{"compound": "LiF(100)/Bi2GeO5(100) junction, fit 2", "method": "r2SCAN+rVV10", "ideal work of separation (W_sep) [J m⁻²]": 0.502, "shortest nearest-neighbour distance across the interface [Å]": 2.02, "interface dipole [eV]": -0.715}
{"compound": "MgZn2As2", "space_group": "P-3m1", "system": "at 300 K", "method": "DFT (r2SCAN)", "phonon frequency below which 50% of the heat is carried for a grain size of 100 nm [1/cm]": 59, "phonon frequency below which 90% of the heat is carried for a grain size of 100 nm [1/cm]": 129}
{"compound": "Ba2HFBr2", "space_group": "P-4m2", "method": "DFT (PBEsol)", "effective mass of electrons [mₑ]": 0.51}
{"compound": "InGa2B2As5", "space_group": "R3m", "method": "DFT (PBEsol)", "elastic stiffness constant C44 [GPa]": 42.67, "Poisson's ratio (Voigt–Reuss–Hill average)": 0.263, "Vickers hardness (empirical model) [GPa]": 6.650, "aggregate compressional wave velocity V_P [km/s]": 5.020, "transverse sound velocity v_t of the polycrystalline aggregate [km/s]": 2.848, "Debye temperature derived from elastic moduli [K]": 347.9}
{"compound": "nitryl fluoride (NO2F)", "space_group": "Cc", "method": "the Bethe-Salpeter equation for an X-ray absorption spectrum (on r2SCAN's bands)", "σ_abs at the first F K-edge XAS peak (BSE) [Mb]": 4.07}
{"compound": "Fe4Ni15Sb", "space_group": "P4/mmm", "method": "DFT (r2SCAN)", "Fe 3d partial density of states at the Fermi level per eV per Fe atom": 0.26, "Ni 3d partial density of states at the Fermi level per eV per Ni atom": 0.60, "Sb 5s partial density of states at the Fermi level per eV per Sb atom": 0.018, "Sb 5p partial density of states at the Fermi level per eV per Sb atom": 0.25}
{"compound": "thorium disilicide (ThSi2)", "space_group": "P6/mmm", "method": "DFT (r2SCAN)", "electronic density of states at the Fermi level N(E_F) [per eV per atom]": 0.43}
{"compound": "TiCoPtGa", "space_group": "F-43m", "method": "DFT (r2SCAN)", "average on-site plus induced spin moment μ_s per Co [μB]": 1.99}
{"compound": "scheelite-type potassium perruthenate", "method": "DFT (r2SCAN)", "elastic stiffness constant C11 [GPa]": 39.3, "elastic stiffness constant C12 [GPa]": 22.9, "elastic stiffness constant C13 [GPa]": 17.1, "elastic stiffness constant C33 [GPa]": 38.6, "elastic stiffness constant C44 [GPa]": 14.3, "elastic stiffness constant C66 [GPa]": 17.2}
{"compound": "SbSBr", "space_group": "Pnma", "method": "r2SCAN+rVV10", "avg. on-site spring constant k of Sb [N/m]": 114, "avg. on-site spring constant k of S [N/m]": 122, "avg. on-site spring constant k of Br [N/m]": 44}
{"compound": "La2CuTi3O10", "space_group": "I-4m2", "method": "r2SCAN+U", "energy above the convex hull [meV per atom]": 56, "density [g cm⁻³]": 5.56}
{"compound": "CoPt6Sn", "space_group": "P4/mmm", "method": "PET-OMat-S (machine-learned potential)", "elastic stiffness constant C44 [GPa]": 61.39, "Poisson's ratio (Voigt–Reuss–Hill average)": 0.380, "aggregate compressional wave velocity V_P [km/s]": 3.900, "transverse sound velocity v_t of the polycrystalline aggregate [km/s]": 1.716, "Debye temperature derived from elastic moduli [K]": 230.2}
{"compound": "SrIn2Sn2", "space_group": "R-3m", "method": "hybrid DFT (HSE06)", "calculated band gap [eV]": 0.00}
{"compound": "Na2InBiI6", "space_group": "R3", "system": "under biaxial strain of -1% in the (0001) plane", "method": "hybrid DFT (HSE06)", "strain along the (0001) plane normal [%]": 1.116}
{"compound": "ZnCr5S6", "space_group": "P-31m", "system": "(11-22) surface", "method": "DFT (r2SCAN)", "surface formation energy [J m⁻²]": 0.54}
{"compound": "ordered Hg0.5Zn0.5Te", "space_group": "I-42d", "system": "temperature: 300, mass of: Hg, mass: 112.4", "method": "Boltzmann equation in r2SCAN, with Hg's mass set to 112.4", "relative coherence contribution to the lattice thermal conductivity at 300 K (BTE, r2SCAN, one element's mass changed) [%]": 6.67, "r2SCAN BTE 4ph share of heat-carrying phonon scattering at T = 300 K with mass substitution on one element [%]": 30.6, "κ-weighted median phonon MFP at 300 K with mass substitution on one element (Boltzmann transport, r2SCAN meta-GGA) [nm]": 55.9, "BTE-calculated LTC along the a axis at 300 K using r2SCAN with one element assigned a different mass [W m⁻¹ K⁻¹]": 1.61, "phonon thermal conductivity along the b axis at T = 300 K from r²SCAN Boltzmann transport calculations with the mass of one atomic species modified [W m⁻¹ K⁻¹]": 1.61, "κ_L along c at 300 K (r2SCAN BTE, mass of one atomic species changed) [W m⁻¹ K⁻¹]": 1.72}
{"compound": "Ba2InGa3Ge4", "space_group": "P-4m2", "method": "DFT (r2SCAN)", "lattice parameter a [Å]": 4.877, "unit cell dimension c [Å]": 10.10}
{"compound": "LaYTe6", "space_group": "Amm2", "method": "r2SCAN+rVV10", "electronic density of states at the Fermi level N(E_F) [per eV per atom]": 0.20}
{"compound": "Cs2AgH2I2F3", "space_group": "C2", "method": "hybrid DFT (HSE06)", "calculated band gap [eV]": 3.86}
{"compound": "Si→Ge substitution at the WSi2(110)/Si(001) junction interface", "system": "1.12×10¹⁴ cm⁻²", "method": "hybrid DFT (HSE06)", "remark": "an idealized interface; the same calculation in r2SCAN failed its lab check", "electron injection barrier at the contact [eV]": 0.82, "Schottky barrier height to p-type material, φ_Bp [eV]": 0.33}
{"compound": "GaN", "space_group": "P63mc", "system": "Cl migration by the interstitial mechanism, wurtzite, charge +1", "method": "DFT (r2SCAN)", "E_mig for 3D diffusion [eV]": 1.03}
{"compound": "Hf2GaAl3", "space_group": "R-3m", "method": "HSE03", "Voigt–Reuss–Hill shear modulus [GPa]": 97.66, "E_VRH [GPa]": 231.8, "elastic stiffness constant C11 [GPa]": 251.7, "elastic stiffness constant C12 [GPa]": 57.48, "elastic stiffness constant C13 [GPa]": 61.11, "elastic stiffness constant C33 [GPa]": 247.2}
{"compound": "NpFeCoP2", "space_group": "I-4m2", "method": "DFT (r2SCAN)", "ρλ along the worst axis [×10⁻¹⁶ Ω m²]": 37.1}
{"compound": "Ti3In", "space_group": "I4/mmm", "system": "(100) surface, 8.0 Å film", "method": "DFT (LDA)", "electronic density of states near the Fermi level (within about 0.2 eV) [states/eV per atom]": 1.285}
{"compound": "GaAl3As2PSb", "space_group": "Pm", "system": "+1% biaxial strain in the (001) plane, other dimensions held", "method": "PET-OMAD-S (machine-learned potential)", "lowest optical-branch frequency at the BZ center (negative for an imaginary mode) [1/cm]": 53.24}
{"compound": "ordered Cd0.5Zn0.5Sb1.5As0.5", "space_group": "P21/c", "method": "r2SCAN's bands fitted to HSE06's (with spin-orbit coupling)", "E_g used (HSE06+SOC) [eV]": 0.81}
{"compound": "YAlO3", "space_group": "Cmcm", "method": "DFT (r2SCAN)", "energy separation ΔE to the next valence band [eV]": 0.12}
{"compound": "Fm-3m NbC(100) on Pnnm Ti2Se(100)", "method": "r2SCAN+rVV10", "ideal work of separation (W_sep) [J m⁻²]": 2.51, "shortest nearest-neighbour distance across the interface [Å]": 2.00, "interfacial contact potential [eV]": -0.208}
{"compound": "NaLiGe2F6", "space_group": "C2/c", "method": "hybrid DFT (HSE06)", "calculated band gap [eV]": 5.06}
{"compound": "two-layer pseudowollastonite (calcium metasilicate)", "system": "N on the O site, 8f site at (0.11, 0.31, 0.75), most favorable growth conditions for the defect", "method": "r2SCAN with HSE06 band edges", "remark": "further charges may be stable", "energy of defect formation with the Fermi level at the gap centre [eV]": 1.44}
{"compound": "AgMg5", "space_group": "I4/mcm", "method": "hybrid DFT (HSE06)", "mean atomic volume [Å3/atom]": 22.8}
{"compound": "CaCoB", "space_group": "P4/nmm", "method": "r2SCAN+rVV10", "Ca 3d partial density of states at the Fermi level per eV per Ca atom": 0.16, "Co 3d partial density of states at the Fermi level per eV per Co atom": 0.18, "B 2p partial density of states at the Fermi level per eV per B atom": 0.11}